Computed values

| compound | symmetry | functional | result |
|---|---|---|---|
| BaC6 | R-3m | r2SCAN | unit cell volume (hexagonal axes) 257.5 Å³; number of formula units Z 3 |
| scandium niobium gallium carbide (ScNbGaC) | P-6m2 | r2SCAN | unit cell volume (8 atoms) 123.5 Å³ |
| cesium barium niobium selenide (CsBaNbSe4) | P2_1 | PBE | unit cell volume (Z = 2) 537.0 Å³; volume per atom 38.36 Å³ |
| thallium lead tin fluoride (Tl2PbSnF6) | P4/mmm | r2SCAN | unit cell volume (Z = 1) 209.6 Å³ |
| Pd-Ni-Al compound Pd2NiAl3 | P4/mmm | r2SCAN | unit cell volume 80.40 Å³; number of formula units Z 1 |
| Ta-Au compound TaAu2 | P6/mmm | sX-LDA | unit cell volume (Z = 1) 50.07 Å³; volume per atom 16.69 Å³ |
| LuN | Fm-3m | PBE | unit cell volume (Z = 4) 107.3 Å³ |
| Zn2Ge2AsP3 | C2 | r2SCAN | unit cell volume 328.2 Å³; number of formula units Z 2 |
| indium gallium aluminum arsenide (InGa4AlAs6) | P3m1 | GFN1-xTB (tight binding) | unit cell volume (Z = 1) 286.3 Å³ |
| hauerite (MnS2) | - | r²SCAN+D4 | unit cell volume (12 atoms) 218.6 Å³; volume per atom 18.22 Å³ |
| tungsten hafnium sulfide (WHfS4) | P-6m2 | LDA | unit cell volume 112.2 Å³; number of formula units Z 1 |
| MnFeCo2 | Imm2 | PBEsol | unit cell volume 88.55 Å³; number of atoms in the cell 8 |